First-principles data

[r2SCAN+rVV10] Bi(01-12)/1L MoSe₂ junction: unrelaxed work of separation W_sep = 0.355 J/m², height of the monolayer above the substrate surface = 3.39 Å, contact work function = 4.09 eV, E_vac(with sheet) − E_vac(without sheet) = 0.260 eV
[r2SCAN+rVV10] PtTe/1L TiS₃ junction: unrelaxed work of separation W_sep = 0.369 J/m², height of the monolayer above the substrate surface = 3.237 Å, contact work function = 4.781 eV, E_vac(with sheet) − E_vac(without sheet) = 0.281 eV
[r2SCAN+rVV10] Mo(111)/1L MoS₂ junction (remark: the sheet didn't stay whole): unrelaxed work of separation W_sep = 2.29 J/m², height of the monolayer above the substrate surface = 1.79 Å, contact work function = 4.00 eV, E_vac(with sheet) − E_vac(without sheet) = 0.890 eV
[r2SCAN+rVV10] monolayer WSSe (S side down) on Ca2N: unrelaxed work of separation W_sep = 1.664 J/m², height of the monolayer above the substrate surface = 2.548 Å, contact work function = 3.566 eV, E_vac(with sheet) − E_vac(without sheet) = 0.401 eV
[r2SCAN+rVV10] AuIn₂(111)/1L WSSe (S side down) junction: unrelaxed work of separation W_sep = 0.446 J/m², height of the monolayer above the substrate surface = 2.785 Å, contact work function = 4.205 eV, E_vac(with sheet) − E_vac(without sheet) = -0.430 eV
[r2SCAN+rVV10] graphite/1L Bi₂Te₃ junction: unrelaxed work of separation W_sep = 0.269 J/m², contact work function = 4.31 eV, E_vac(with sheet) − E_vac(without sheet) = 0.256 eV
[r2SCAN+rVV10] IrO₂(110)/1L GaSe junction: unrelaxed work of separation W_sep = 0.416 J/m², height of the monolayer above the substrate surface = 2.29 Å, contact work function = 6.11 eV, E_vac(with sheet) − E_vac(without sheet) = -0.479 eV